DFT results

| Formula | Symmetry | Functional | Result |
|---|---|---|---|
| Ag5Sb | C2/m | r²SCAN | unscreened Drude plasma energy 5.91 eV; minimum principal-axis bare plasma energy ħω_p,min 5.08 eV; localized surface plasmon resonance quality factor −ε1/ε2 at 633 nm 0.52; percentage of solar radiation absorbed by an opaque slab 31 %; VLT (10 nm film) 22 %; width of the hyperbolic frequency range 0.00 eV |
| InAu₃Cu₂ | Cmmm | r²SCAN | unscreened Drude plasma energy 8.13 eV; minimum principal-axis bare plasma energy ħω_p,min 8.02 eV; localized surface plasmon resonance quality factor −ε1/ε2 at 633 nm 1.4; percentage of solar radiation absorbed by an opaque slab 21 %; VLT (10 nm film) 38 %; width of the hyperbolic frequency range 0.00 eV |
| AuCuSe₂ | C2/m | r2SCAN+rVV10 | unscreened Drude plasma energy 2.93 eV; minimum principal-axis bare plasma energy ħω_p,min 1.51 eV; lowest plasmon frequency 13.91 eV; interband absorption edge 0.65 eV; percentage of solar radiation absorbed by an opaque slab 50 %; VLT (10 nm film) 35 % |
| Y6MgAl5 | Cmmm | r²SCAN | unscreened Drude plasma energy 2.98 eV; minimum principal-axis bare plasma energy ħω_p,min 2.71 eV; lowest plasmon frequency 13.39 eV; localized surface plasmon resonance quality factor −ε1/ε2 at 633 nm 0.08; percentage of solar radiation absorbed by an opaque slab 43 %; VLT (10 nm film) 18 % |
| Hf2CoRh | P4/mmm | r²SCAN | unscreened Drude plasma energy 5.15 eV; minimum principal-axis bare plasma energy ħω_p,min 4.67 eV; lowest plasmon frequency 13.09 eV; percentage of solar radiation absorbed by an opaque slab 46 %; VLT (10 nm film) 31 %; width of the hyperbolic frequency range 0.00 eV |
| Au₃PdCa₄ | I4/mmm | r²SCAN | unscreened Drude plasma energy 6.02 eV; lowest plasmon frequency 10.60 eV; localized surface plasmon resonance quality factor −ε1/ε2 at 633 nm 0.87; percentage of solar radiation absorbed by an opaque slab 33 %; VLT (10 nm film) 43 %; width of the hyperbolic frequency range 0.00 eV |
| NiCaSi₂ | Cmcm | r²SCAN | unscreened Drude plasma energy 5.04 eV; minimum principal-axis bare plasma energy ħω_p,min 4.09 eV; lowest plasmon frequency 16.01 eV; localized surface plasmon resonance quality factor −ε1/ε2 at 633 nm 0.06; percentage of solar radiation absorbed by an opaque slab 45 %; VLT (10 nm film) 41 % |
| AlZr₄C₂S | P6̄m2 | r²SCAN | unscreened Drude plasma energy 2.96 eV; minimum principal-axis bare plasma energy ħω_p,min 1.80 eV; lowest plasmon frequency 18.83 eV; percentage of solar radiation absorbed by an opaque slab 50 %; VLT (10 nm film) 33 %; width of the hyperbolic frequency range 0.00 eV |
| CuRh₂Nb | P4/mmm | r²SCAN | unscreened Drude plasma energy 3.79 eV; minimum principal-axis bare plasma energy ħω_p,min 3.53 eV; lowest plasmon frequency 9.59 eV; percentage of solar radiation absorbed by an opaque slab 39 %; VLT (10 nm film) 7 %; width of the hyperbolic frequency range 0.00 eV |
| Al₆MoZr | P4/mmm | r²SCAN | unscreened Drude plasma energy 2.55 eV; minimum principal-axis bare plasma energy ħω_p,min 2.44 eV; lowest plasmon frequency 17.35 eV; percentage of solar radiation absorbed by an opaque slab 48 %; VLT (10 nm film) 21 %; width of the hyperbolic frequency range 0.00 eV |
| Pd2CuZn | Fm-3m | r²SCAN | unscreened Drude plasma energy 5.87 eV; localized surface plasmon resonance quality factor −ε1/ε2 at 633 nm 0.49; percentage of solar radiation absorbed by an opaque slab 37 %; VLT (10 nm film) 28 %; interband ε2 averaged over 800–2500 nm 26 |
| Sr₄N₂Br | R3̄m | r2SCAN+rVV10 | unscreened Drude plasma energy 1.75 eV; minimum principal-axis bare plasma energy ħω_p,min 0.08 eV; lowest plasmon frequency 0.94 eV; interband absorption edge 1.72 eV; width of the transparent window on the high-energy side of the plasmon 0.79 eV; percentage of solar radiation absorbed by an opaque slab 79 % |
| Pd6CuIn | P4/mmm | r²SCAN | unscreened Drude plasma energy 5.41 eV; localized surface plasmon resonance quality factor −ε1/ε2 at 633 nm 0.56; percentage of solar radiation absorbed by an opaque slab 31 %; VLT (10 nm film) 26 %; width of the hyperbolic frequency range 0.00 eV; interband ε2 averaged over 800–2500 nm 37 |
| In₂Ni₂Ba | P4/nmm | r²SCAN | unscreened Drude plasma energy 4.01 eV; minimum principal-axis bare plasma energy ħω_p,min 2.66 eV; lowest plasmon frequency 10.46 eV; localized surface plasmon resonance quality factor −ε1/ε2 at 633 nm 0.47; percentage of solar radiation absorbed by an opaque slab 37 %; VLT (10 nm film) 34 % |
| IrHfGe | Pnma | r²SCAN | unscreened Drude plasma energy 2.83 eV; minimum principal-axis bare plasma energy ħω_p,min 2.60 eV; lowest plasmon frequency 21.66 eV; percentage of solar radiation absorbed by an opaque slab 51 %; VLT (10 nm film) 23 %; width of the hyperbolic frequency range 0.00 eV |
| Hf3N2 | R-3c | r²SCAN | unscreened Drude plasma energy 3.07 eV; minimum principal-axis bare plasma energy ħω_p,min 2.73 eV; lowest plasmon frequency 14.77 eV; percentage of solar radiation absorbed by an opaque slab 50 %; VLT (10 nm film) 38 %; width of the hyperbolic frequency range 0.00 eV |